Within r2SCAN+D3(BJ), the Sc_{Ti} defect (14-fold site) in hexagonal titanium (P6/mmm) (sublattice concentration 1/36) is found to have an energy of substitution of 0.27 eV.

Within LDA, the P_{Se} defect in trigonal TiPt2S5Se (P3m1) (sublattice concentration 1/4) (remark: doubtful: it includes the strain energy of another functional's geometry) is found to have an energy of substitution of 1.27 eV.

The Au_{Ir} defect (site 3 of 3) in monoclinic RuIr3 (C2/m) (sublattice concentration 1/24) was studied in HSE06, where its energy of substitution equals 1.55 eV.

F substituting for O (site 1 of 4) in SrSnO3 (C2221) (1 in 24) was studied in HSE06 (remark: doubtful: it includes the strain energy of another functional's geometry), where its energy of substitution equals 0.55 eV.

Within PBEsol, the Sb_{Hf} defect in rock salt hafnium mononitride (Fm-3m) (sublattice concentration 1/27) is found to have an energy of substitution of 7.23 eV.

Within r2SCAN+SOC, the La_{Y} defect in tetragonal YZnGa2 (P4/mmm) (sublattice concentration 1/8) (remark: doubtful: it includes the strain energy of another functional's geometry) is found to have an energy of substitution of 0.66 eV.

Ni substituting for Si in Lu2Si2O7 (C2/m) (1 in 6) was studied in PBEsol, where its energy of substitution equals 9.03 eV.

The P_{S} defect (site 3 of 3) in monoclinic Cd6S5Se (P2/m) (sublattice concentration 1/10) was studied in r2SCAN+D3(BJ), where its energy of substitution equals 2.46 eV.

Within optPBE-vdW, the S_{Te} defect (site 1 of 2) in hexagonal titanium ditelluride (P6_3mc) (sublattice concentration 1/16) is found to have an energy of substitution of -1.13 eV.

The Cu_{Zn} defect (site 3 of 4) in rhombohedral ordered ZnS0.75Se0.25 (R3m) (sublattice concentration 1/16) was studied in r2SCAN, where its energy of substitution equals 1.90 eV.

The Cl_{Se} defect (site 2 of 3) in monoclinic Pd3NiSe8 (C2/m) (sublattice concentration 1/24) was studied in HSE06+D3(BJ), where its energy of substitution equals 0.08 eV.

Within HSE06, the Cu_{Au} defect in rhombohedral BaAu2Sn (R-3m) (sublattice concentration 1/16) is found to have an energy of substitution of 0.43 eV.

The Pb_{Ge} defect in trigonal FeAl6Ge2 (P31m) (sublattice concentration 1/12) was studied in HSE06, where its energy of substitution equals 1.00 eV.

Within r2SCAN+SOC, the Bi_{Cd} defect in rhombohedral Cd2HgO3 (R-3m) (sublattice concentration 1/8) (remark: doubtful: it includes the strain energy of another functional's geometry) is found to have an energy of substitution of 1.38 eV.

I substituting for Te in Pd2Te3 (R-3c) (1 in 18) was studied in MS-PBEl (remark: doubtful: it includes the strain energy of another functional's geometry), where its energy of substitution equals 0.67 eV.

Mg substituting for In in CoPdAu2In (P3m1) (1 in 6) was studied in r2SCAN+rVV10, where its energy of substitution equals -0.25 eV.